Computed values

cubic HgTe (No. 216); PBEsol, harmonic; highest phonon frequency calculated with PBEsol: 142 cm⁻¹; largest imaginary phonon frequency from PBEsol (shown as negative, 0 if none): 0 cm⁻¹; softest optical mode frequency at q = 0 in GGA-PBEsol (negative if unstable): 109 cm⁻¹; constant-volume heat capacity at 298 K (PBEsol, harmonic approximation): 49.0 J/(mol K); average Te vibrational frequency (PBEsol): 108 cm⁻¹; one-dimensional root mean square displacement of tellurium atoms at 298 K (PBEsol): 0.142 angstrom; vs experiment: heat capacity 53.8 J/(mol K) (300 K)
tetragonal CsRbF2 (No. 123); GGA-PBEsol; mean linear thermal expansivity at 300 K: 36.83 10⁻⁶/K; thermodynamic Grüneisen parameter γ_th at 300 K: 1.835; constant-pressure heat capacity (Cp) at 300 K: 102.72 J/(mol K); S at 298.15 K: 177.12 J/(mol K)
monoclinic Na3InP2 (No. 14); r²SCAN, quasi-harmonic to first order, at constant pressure, with the electrons' part, if any; C_P (r²SCAN, T = 300 K): 144.6 J/(mol K)
ThCr2Si2-type HoIr2Si2; PBEsol, harmonic; ω_upper/ω_lower for the first phonon band gap (PBEsol, 1 if none): 1.78; E_ZPE from PBEsol phonons: 41.4 meV atom⁻¹; phonon entropy at 298 K calculated with the PBEsol functional: 147.5 J/(mol K); constant-volume heat capacity at 298 K (PBEsol, harmonic approximation): 110.5 J/(mol K)